## K2Hg3Ge2S8 (C2)
r²SCAN+rVV10 results
S_vib(50 K): 100 J/(mol K)
S_vib(100 K): 228 J/(mol K)
S_vib(200 K): 417 J/(mol K)
S_vib(298 K): 549 J/(mol K)
S_vib(600 K): 798 J/(mol K)
S_vib(1000 K): 986 J/(mol K)

## tetragonal Mg3Pt4Sn (#139)
r2SCAN results
energy above the convex hull: 47 meV per atom
cohesive energy per atom: 4.68 eV/atom
electronic density of states at the Fermi level N(E_F): 0.24 per eV per atom
Sommerfeld constant without mass enhancement: 4.64 mJ/(mol K²)
D_calc: 12.56 g/cm3
formation energy per atom including spin-orbit coupling: -0.750 eV/atom